Sc3Ag2Ir (P-3m1)
functional: PBEsol
unit cell volume (Z = 1): 108.9 Å³

trigonal Ge$_{2}$SbBiS$_{5}$ (P3m1, trigonal)
functional: rev-vdW-DF2
unit-cell volume: 205.6 Å³
number of formula units Z: 1

tetragonal Pd$_{4}$Al (I4/m, tetragonal)
functional: r2SCAN
unit cell volume: 146.1 Å³
number of formula units Z: 2
volume per atom: 14.61 Å³

monoclinic Hf$_{4}$TeSe$_{3}$ (C2, monoclinic)
functional: r2SCAN
unit cell volume: 325.4 Å³
number of formula units Z: 2

Ag4Br5F2 (C2/m)
functional: r2SCAN+rVV10
unit-cell volume: 508.2 Å³
number of formula units Z: 2
volume per atom: 23.10 Å³

tetragonal SnCoPF (P4/mmm, tetragonal)
functional: PBE
conventional cell volume: 70.69 Å³
number of atoms in the cell: 4

rhombohedral LaGdAl$_{2}$O$_{6}$ (R32, rhombohedral)
functional: r2SCAN
conventional cell volume (hexagonal axes, Z = 3): 318.9 Å³

cubic Zr$_{26}$MoO$_{54}$ (Fm$\bar{3}$m, cubic)
functional: r2SCAN
unit cell volume: 3548 Å³
number of formula units Z: 4

orthorhombic K$_{2}$O (potassium monoxide) (Pnma, orthorhombic)
functional: r2SCAN
volume of the conventional unit cell: 237.1 Å³
number of formula units Z: 4

rhombohedral Ni$_{2}$AgAl$_{4}$ (R$\bar{3}$m, rhombohedral)
functional: r2SCAN
unit cell volume (hexagonal axes): 335.2 Å³
number of atoms in the cell: 21

rhombohedral InGaO$_{3}$ (R$\bar{3}$, rhombohedral)
functional: PET-OMat-S (machine-learned potential)
unit cell volume (hexagonal axes, Z = 6): 348.7 Å³
volume per atom: 11.62 Å³

rhombohedral CdOsBr$_{6}$ (R$\bar{3}$, rhombohedral)
functional: vdW-DF-cx
unit cell volume (hexagonal axes, 24 atoms): 624.1 Å³
volume per atom: 26.01 Å³